Calculated properties

Within HSE06, TiNbN (P4/nmm) is found to have a unit cell volume (Z = 2) of 75.50 Å³.
Within r2SCAN, CdSiBr6 (R-3) is found to have a unit cell volume (hexagonal axes, 24 atoms) of 654.8 Å³.
ScSi2NbO8 (I-4m2) was studied in PBE, where its volume of the conventional unit cell equals 256.0 Å³ and its number of atoms in the cell equals 24.
ordered Mg0.5Cd0.5GeP1.5As0.5 (P1) was studied in SevenNet-l3i5+D3(BJ) (machine-learned potential), where its conventional cell volume equals 181.6 Å³ and its number of atoms in the cell equals 8.
InGa3P4 (P3m1) was studied in mBEEF, where its cell volume equals 174.7 Å³ and its number of atoms in the cell equals 8.
BeIn4Ga2F8 (I-4m2) was studied in r2SCAN+rVV10, where its unit cell volume equals 581.1 Å³ and its number of formula units Z equals 2.
Within r2SCAN, Cd5SSe3Te (R3m) is found to have a volume of the conventional unit cell (hexagonal axes) of 702.2 Å³ and a number of formula units Z of 3.
Co4Pd3Ni3 (P3m1) was studied in PBEsol, where its unit cell volume (Z = 1) equals 118.7 Å³.
K2AgP (Cmcm) was studied in PBE, where its cell volume V equals 464.3 Å³ and its number of atoms in the cell equals 16.
Within r2SCAN, RbRaF6 (P-3) is found to have a cell volume of 419.0 Å³, a number of atoms in the cell of 24 and a volume per atom of 17.46 Å³.
Within PBE, α-BeH2 is found to have a cell volume V (36 atoms) of 284.4 Å³.
Pb2SSe (R-3m) was studied in PBEsol, where its unit cell volume (hexagonal axes) equals 323.5 Å³ and its number of formula units Z equals 3.